Calculated properties

Crystal & Space group & Functional & Computed band gap [eV] \\
\hline
Ag$_2$NbAsO$_6$ & P$\bar{1}$ & HSE06 & 3.35 \\